Computed values

Within r²SCAN, Hf3Pd12Ga (P4/mmm, No. 123) is found to have a nearest-neighbour Hf–Pd distance of 2.76 Å, a nearest-neighbour Pd–Ga distance of 2.76 Å and a shortest Pd–Pd distance of 2.76 Å.

Within r2SCAN+rVV10 with HSE06 band edges, N incorporated on the Se sublattice in Cd2ZnSe3 (Imm2, No. 44) (site 2b at 0 0.5 0.72, in the growth that favours it most) (remark: further charges may be stable) is found to have a defect formation energy at the valence band maximum (q = +1) of 3.89 eV, a defect formation energy at the valence band maximum (q = 0) of 3.25 eV and a defect formation energy at the valence band maximum (q = -1) of 3.37 eV.

Within r²SCAN, HfFe4Sn (F-43m, No. 216) is found to have a Hf 5d partial density of states at the Fermi level per eV per Hf atom of 1.02, a Fe 3d partial density of states at the Fermi level per eV per Fe atom of 1.01, a Sn 5s partial density of states at the Fermi level per eV per Sn atom of 0.052 and a Sn 5p partial density of states at the Fermi level per eV per Sn atom of 0.78.

Co3Si (P6_3/mmc, No. 194) was studied in r²SCAN, where its G-modulus equals 78 GPa and its Young's modulus equals 209 GPa.